DFT results

| Compound | Symmetry | Theory | Result |
|---|---|---|---|
| Ca2La2O2S3 | C2/m, #12 | DFT (r2SCAN) | volume of the unit cell (Z = 2) 421.7 Å³ |
| PbLa24Ti11O60 | Pm, #6 | DFT (r2SCAN) | volume of the unit cell 1500 Å³; number of formula units Z 1 |
| AgRhSe2 | R-3m | DFT (LDA) | volume of the unit cell (hexagonal axes, Z = 3) 217.5 Å³; volume per atom 18.12 Å³ |
| RbAuC2 | P4_2/mmc, #131 | DFT-PBEsol | volume of the unit cell (Z = 2) 211.2 Å³ |
| BaHf2As2 | I4/mmm, #139 | DFT (LDA) | volume of the unit cell 241.8 Å³; number of formula units Z 2 |
| MnCuP | P4/nmm, #129 | r2SCAN+rVV10 | volume of the unit cell 78.60 Å³; number of formula units Z 2 |
| NiPt | Pm-3m, #221 | EAM (force field) | volume of the unit cell (2 atoms) 24.63 Å³ |
| NaNbCl6 | R3 | r2SCAN+rVV10 | volume of the unit cell (hexagonal axes, Z = 3) 631.9 Å³ |
| GaAl2P3 | Cc, #9 | PET-OMAD-S (machine-learned potential) | volume of the unit cell 488.5 Å³; number of atoms in the cell 24; volume per atom 20.35 Å³ |
| LiBH4 | Pnma | DFT (LDA) | volume of the unit cell 184.3 Å³; number of formula units Z 4; volume per atom 7.680 Å³ |
| CuBS2 | C222, #21 | DFT (r2SCAN) | volume of the unit cell 562.8 Å³; number of atoms in the cell 40; volume per atom 14.07 Å³ |
| Mg2CdNd | Fm-3m, #225 | HSE12 | volume of the unit cell (Z = 4) 410.8 Å³ |